First-principles data

* beta-Mg₂Si: DFT-PBE unit-cell volume 257.4 Å³, number of atoms in the cell 12